tetragonal HgZnS₂ (P4/mmm, tetragonal); DFT-r2SCAN; cell volume 75.38 Å³; number of formula units Z 1; volume per atom 18.84 Å³
AlGa2P3 (Cmc21); DFT-PBEsol; cell volume (Z = 4) 494.0 Å³
half-Heusler RuTiSb (F4̄3m, cubic); rSCAN; cell volume 229.3 Å³; number of formula units Z 4
monoclinic PaS₄I (P2₁/m, monoclinic); r²SCAN+rVV10; cell volume (12 atoms) 355.3 Å³; volume per atom 29.61 Å³
monoclinic W₄MoNbCN₅ (Pm, monoclinic); DFT-PBEsol; cell volume 121.9 Å³; number of atoms in the cell 12
β-RbCrCl3 (C2/m); DFT-PBEsol; cell volume (20 atoms) 512.5 Å³
orthorhombic Ga₄Ni₂HfLu (Amm2, orthorhombic); MACE-MPA-0 (machine-learned potential); cell volume 254.1 Å³; number of atoms in the cell 16; volume per atom 15.88 Å³
orthorhombic Hf₆TaZr (Amm2, orthorhombic); DFT-HSE06; cell volume (Z = 2) 355.2 Å³
3C-SiC (F-43m); WC; cell volume 84.07 Å³; number of formula units Z 4
Ag3AsS4 (I-42m); DFT-r2SCAN; cell volume (Z = 2) 362.8 Å³
orthorhombic PdSr₂O₄ (Cmmm, orthorhombic); DFT-PBEsol; cell volume 229.7 Å³; number of atoms in the cell 14; volume per atom 16.41 Å³
ZrAu (Cmcm); optB86b-vdW; cell volume 160.4 Å³; number of formula units Z 4; volume per atom 20.05 Å³
cubic Ni₂Y₂O₇ (Fd3̄m, cubic); HISS; cell volume (Z = 8) 916.6 Å³
orthorhombic Sb₂O₂Se (Immm, orthorhombic); DFT-r2SCAN; cell volume (Z = 2) 207.3 Å³
cubic AlAuHf (F4̄3m, cubic); DFT-PBEsol; cell volume (Z = 4) 241.2 Å³; volume per atom 20.10 Å³
monoclinic Pb₃As₂O₈ (C2, monoclinic); SevenNet-0 (machine-learned potential); cell volume 435.1 Å³; number of formula units Z 2
tetragonal Pd₅FeCo₂ (I4/mmm, tetragonal); DFT-r2SCAN; cell volume 220.1 Å³; number of formula units Z 2; volume per atom 13.76 Å³
monoclinic ScI₂Cl (C2/m, monoclinic); r²SCAN+rVV10; cell volume 567.7 Å³; number of formula units Z 4; volume per atom 35.48 Å³
cubic ZnLa₂Ge (Fm3̄m, cubic); HISS+SOC; cell volume (16 atoms) 421.8 Å³
orthorhombic HgAg₂GeSe₄ (Pmn2₁, orthorhombic); r²SCAN+D4; cell volume 418.7 Å³; number of atoms in the cell 16
hexagonal Hg₂Y (P6/mmm, hexagonal); DFT-r2SCAN; cell volume 72.01 Å³; number of formula units Z 1
orthorhombic CuAlBaS₃ (Cmcm, orthorhombic); DFT-r2SCAN; cell volume (24 atoms) 482.5 Å³
monoclinic Ga₄In₂PAs₅ (Pm, monoclinic); DFT (LDA); cell volume (Z = 1) 281.8 Å³
tetragonal SnTeS (P4₂mc, tetragonal); vdW-DF3-opt2; cell volume 182.7 Å³; number of atoms in the cell 6
hexagonal Al₃Cu₃Ni₂ (P6̄m2, hexagonal); DFT-PBE; cell volume (Z = 1) 106.9 Å³
trigonal TiHf₂O₆ (P3̄m1, trigonal); HSE06+D3(BJ); cell volume 115.1 Å³; number of formula units Z 1
trigonal ZnCdMgO₃ (P3m1, trigonal); DFT-PBEsol; cell volume 159.1 Å³; number of formula units Z 2
tetragonal ZrScMg (P4/nmm, tetragonal); optB88-vdW; cell volume (Z = 2) 137.7 Å³
triclinic ordered RuSn₀.₂₅Ge₀.₅Si₀.₂₅ (P1, triclinic); DFT-r2SCAN; cell volume (8 atoms) 118.1 Å³
monoclinic Zr₂O₃Se (P2₁/m, monoclinic); DFT-r2SCAN; cell volume (Z = 4) 356.9 Å³; volume per atom 14.87 Å³
monoclinic NbTa₃N₄ (Cm, monoclinic); DFT-r2SCAN; cell volume 170.4 Å³; number of formula units Z 2
HfSi7C8 (P3m1); GFN1-xTB (tight binding); cell volume 190.3 Å³; number of atoms in the cell 16